crystal; symmetry; system; method; remark; result
LiNbO3-type manganese metastannate; -; -; r2SCAN+U; -; total magnetic moment per atom 0.00 Bohr magnetons per atom
AgAuCl4 (silver tetrachloroaurate); C2/c, #15; conduction electrons; r2SCAN + SOC; The undoped crystal's own electrons and holes change the coefficient by 10 μV/K or more up to 10¹⁸ per cm³ at 600 K and up to 10¹⁹ at 900 K, and the second set's often at heavier doping and lower temperature too. Those values hang on the gap, and on giving electrons and holes the same relaxation time. r2SCAN usually makes a gap too narrow. HSE06 gives these bands a gap of 1.83 eV; "Seebeck coefficient α for a doping density of 1e+18/cm³ at 300 K -537 μV K⁻¹; Seebeck coefficient α for a doping density of 1e+19/cm³ at 300 K -340 μV K⁻¹; Seebeck coefficient α for a doping density of 1e+20/cm³ at 300 K -158 μV K⁻¹; Seebeck coefficient α for a doping density of 1e+21/cm³ at 300 K -32 μV K⁻¹"
HgAs2S4; C2/m, #12; -; r2SCAN + SOC; -; "SOC-induced valence-band spin splitting 0.00 meV; k-linear spin-splitting coefficient of the valence band 0.00 eV Å; conduction band spin-splitting energy 0.00 meV; spin-splitting coefficient α for conduction electrons 0.00 eV Å"
LaMg2Cu9; P6_3/mmc, #194; -; r2SCAN meta-GGA; -; "La 5d projected DOS at the Fermi level (states/eV per La atom) 0.98; La 4f projected DOS at the Fermi level (states/eV per La atom) 0.097; Cu 3d projected DOS at the Fermi level (states/eV per Cu atom) 0.10"
CaAu2O4; I4_1/a, #88; C-for-O substitution (C_{O}), reservoirs: phases into which the host would decompose; r2SCAN with HSE06 band edges; -; formation energy (E_F = E_g/2) 7.08 eV
SnVO2; P-1, #2; -; r2SCAN+U+rVV10; -; "ρ_calc 5.47 g cm⁻³; ΔE vs. competing phases 94 meV atom⁻¹"
ZrTiGe; I4/mmm, #139; -; TPSS; -; atomic volume 17.7 Å^3/atom
ZnVO3; Cmcm, #63; -; DFT-LDA; -; calculated E_gap 0.31 eV